Simulation summary

Within r²SCAN, orthorhombic LaNiIn₄ (space group Cmcm, orthorhombic) is found to have an E_form of -0.49 eV atom⁻¹.

Within r²SCAN, tetragonal TaV₂Ga₂ (space group P4/mbm, tetragonal) is found to have a mean Ta Bader volume of 18.1 Å³, a mean V Bader volume of 11.6 Å³ and a mean Ga Bader volume of 16.5 Å³.

Within r²SCAN+rVV10, triclinic zirconium dichloride (space group P1̄, triclinic) is found to have an elastic modulus c44 of 18.6 GPa, an elastic modulus c55 of 22.0 GPa, an elastic modulus c66 of 20.7 GPa, an elastic modulus c14 of -1.2 GPa, an elastic modulus c15 of -1.4 GPa and an elastic modulus c16 of -1.2 GPa.

tetragonal V₅RhAl₂ (space group P4̄m2, tetragonal) was studied in LDA, where its mean density of states in a window of roughly ±0.2 eV centred on EF equals 0.813 states/eV per atom.

tetragonal MgHf₂Ga₂ (space group P4/mbm, tetragonal) was studied in r²SCAN, where its D(EF) with spin-orbit interaction equals 0.33 per eV per atom.

monoclinic Cd₂MnSbO₆ (space group C2/m, monoclinic) was studied in HSE06, where its largest sphere-integrated Mn moment magnitude equals 3.36 Bohr magnetons.

triclinic tin monosulfide (space group P1̄, triclinic) was studied in HSE06+SOC, where its intrinsic S(600 K) along the σ_max axis equals -809 μV/K, its intrinsic S(900 K) along the σ_max axis equals -599 μV/K, its intrinsic Seebeck coefficient along the second most conductive axis at 600 K equals 645 μV/K, its intrinsic Seebeck coefficient along the second most conductive axis at 900 K equals 427 μV/K, its thermopower S at 600 K (undoped, direction of third-highest electrical conductivity) equals 246 μV/K and its thermopower S at 900 K (undoped, direction of third-highest electrical conductivity) equals 98 μV/K.

Within r²SCAN+rVV10, orthorhombic La₄N₂Te₃ (space group Pnma, orthorhombic) is found to have a F_vib including zero-point energy at 50 K of 31 meV atom⁻¹, a F_vib including zero-point energy at 100 K of 26 meV atom⁻¹, a F_vib including zero-point energy at 200 K of 2 meV atom⁻¹, a F_vib including zero-point energy at 298 K of -31 meV atom⁻¹, a F_vib including zero-point energy at 600 K of -177 meV atom⁻¹ and a F_vib including zero-point energy at 1000 K of -428 meV atom⁻¹.